Within DFT (r2SCAN), cubic Mn2RhSn is found to have a net moment of 0.27 μB/formula unit.

Within DFT (r2SCAN), V3Ni6Al [P21/m, No. 11] is found to have a net moment of 0.00 μB/formula unit.

Within DFT (r2SCAN), CsMgH3 [R-3m, No. 166] is found to have a net moment of 0.00 μB/formula unit.

Ni5Zn2Si [Cmmm, No. 65] was studied in DFT (r2SCAN), where its net moment equals 0.00 μB/formula unit.

Sr2Y2CuGa3 [Pmm2, No. 25] was studied in DFT (r2SCAN), where its net moment equals 0.29 μB/formula unit.

Within hybrid DFT (HSE06), InAlSb2 [P-4m2, No. 115] is found to have a net moment of 0.00 μB/formula unit.

Within DFT (r2SCAN), La2ThAl3 [P63/mmc] is found to have a net moment of 0.00 μB/formula unit.

Na2MnF5 [P4/mmm, No. 123] was studied in r2SCAN+U, where its net moment equals 0.00 μB/formula unit.

Within revPBE, BaNd2CuO5 [P4/mbm] (remark: in its own antiferromagnetic order; 4f moments left out) is found to have a net moment of 0.00 μB/formula unit.

Fe17O24 [Pm, No. 6] was studied in r2SCAN+U, where its net moment equals 14.00 μB/formula unit.

Sc5Au4Tl [R-3m, No. 166] was studied in DFT (r2SCAN), where its net moment equals 0.00 μB/formula unit.

Within DFT (r2SCAN), EuSrO2 [Pm] (remark: another spin order may be lower) is found to have a net moment of 6.99 μB/formula unit.